The Mössbauer hyperfine parameters of 99Ru in TiRuAs (Ima2) was studied in r²SCAN, where its mean isomer shift against Ru metal equals -0.46 mm/s.
Zn2Ga2Al3 (C2/m) was studied in r²SCAN, where its absorption of a small sphere in water (400 to 700 nm) equals 2.9 μm²/μm³ and its absorption of a small sphere in water (700 to 1350 nm) equals 0.98 μm²/μm³.
Ca2Rh4GaSn3 (P-4m2) was studied in r²SCAN, where its unscreened plasma energy of free electrons equals 4.07 eV, its least unscreened plasma energy over polarisations equals 3.46 eV, its lowest plasmon equals 12.42 eV, its plasmonic quality −ε1/ε2 at 633 nm equals 0.55, its sunlight absorbed by an opaque piece equals 36 % and its daylight through a 10 nm film equals 33 %.
BaNiZnAs2 (I-4m2) was studied in HISS+SOC, where its density of states within about 0.2 eV of the Fermi level equals 0.482 states/eV per atom.
Ca2CdP2 (Cmc2_1) (300 K) was studied in r²SCAN, where its lattice thermal conductivity equals 2.7 W/(m K), its isotopically pure lattice thermal conductivity equals 2.7 W/(m K), its lattice thermal conductivity in 100 nm grains equals 1.7 W/(m K), its lattice thermal diffusivity equals 1.6 mm²/s, its isochoric heat capacity equals 1.62 MJ/(m³ K) and its heat capacity weighted anharmonic linewidth percent of frequency equals 2.1.
Within r²SCAN, Tm2MoO6 (C2/c) is found to have a field gradient Vzz (Mo) of 9.48 ×10²¹ V/m², a field gradient's asymmetry (Mo) of 0.89, a quadrupole coupling size (Mo) of 5.04 MHz and a highest NQR line (Mo) of 1.36 MHz.
LiBaAuSe2 (Cmme) was studied in r²SCAN+rVV10, where its hole mass (along a) equals 0.27 m_e, its hole mass (along b) equals 0.55 m_e and its hole mass (along c) equals 7.5 m_e.
CuPtAsSe2 (Cmc2_1) was studied in r²SCAN, where its colour CIELAB (L*) equals 73, its colour CIELAB (a*) equals -1, its colour CIELAB (b*) equals 3 and its colour CIELAB (C*) equals 3.
Within r²SCAN+rVV10, 2H-TaSe2 (P63/mmc) is found to have a mean electron mass of 2.00 m_e.
Within r²SCAN, Ca2NiCu (P21/m) is found to have an absorption of a small sphere in water (400 to 700 nm) of 23 μm²/μm³ and an absorption of a small sphere in water (700 to 1350 nm) of 7.2 μm²/μm³.
C14H42CdN4O16 (C2) was studied in r²SCAN+rVV10, where its mean Bader charge (N) equals -1.24 e, its mean Bader charge (H) equals 0.35 e, its mean Bader charge (Cd) equals 1.34 e, its mean Bader charge (C) equals 0.64 e and its mean Bader charge (O) equals -1.25 e.
NaCrTiO4 (Imma) was studied in HSE06, where its sizes of the largest moments within atomic spheres (Cr) equals 2.50 μB.